DFT results

r2SCAN+D3(BJ)-ATM run on BaBiAsO6 in P312, trigonal finished: unit cell volume = 138.4 Å³, number of formula units Z = 1, volume per atom = 15.38 Å³
DFT-PBEsol run on VCo2Al in P4/mmm, tetragonal finished: unit cell volume = 183.9 Å³, number of formula units Z = 4
GFN1-xTB (tight binding) run on AlB5N6 in Amm2, orthorhombic (remark: doubtful: it relaxed to a cell whose proportions differ from the given one's by over 8%) finished: unit cell volume (24 atoms) = 262.9 Å³
SevenNet-0 (machine-learned potential) run on LiTaO3 in P4/mbm finished: unit cell volume = 116.1 Å³, number of atoms in the cell = 10, volume per atom = 11.61 Å³
DFT-r2SCAN run on RhBe2 in Fddd, orthorhombic finished: unit cell volume (Z = 8) = 238.6 Å³
DFT-r2SCAN run on CrCoAlB2 in Amm2, orthorhombic finished: unit cell volume (10 atoms) = 92.60 Å³
DFT (LDA) run on SC16 GaAs finished: unit cell volume = 326.3 Å³, number of atoms in the cell = 16, volume per atom = 20.39 Å³
MACE-MPA-0 (machine-learned potential) run on NaBiSe2 in Fd-3m, cubic finished: unit cell volume = 1763 Å³, number of formula units Z = 16